DFT results

compound; symmetry; case; method; remark; result
MnPt5Zn6; Cmmm; -; r²SCAN; metallic, and in good metals electrons carry most of the heat; "bulk over shear modulus 2.61; longitudinal sound speed 4.35 km/s; transverse sound speed 2.19 km/s; mean sound speed 2.46 km/s; Debye temperature 302 K; minimum lattice thermal conductivity 0.83 W/(m K)"
LaNi2Rh3(21-30) slab; P6/mmm; spin-restricted; r²SCAN; -; work function 3.71 eV
Cl4Cs2F2Re; C2/m; -; r²SCAN+rVV10; -; "electron density of states mass 21 m_e; effective density of conduction states at 300 K 2.3e+21 per cm³; distance to the next conduction band of its spin 0.53 eV; hole mass 11 m_e; hole density of states mass 12 m_e; effective density of valence states at 300 K 1e+21 per cm³"
Ag2AsSnTe4; P2/m; -; r²SCAN+rVV10; -; "states at the Fermi level per eV per atom of its element (Ag 4d) 0.036; states at the Fermi level per eV per atom of its element (Sn 5s) 0.21; states at the Fermi level per eV per atom of its element (Sn 5p) 0.060; states at the Fermi level per eV per atom of its element (As 4s) 0.023; states at the Fermi level per eV per atom of its element (As 4p) 0.20; states at the Fermi level per eV per atom of its element (Te 5s) 0.012"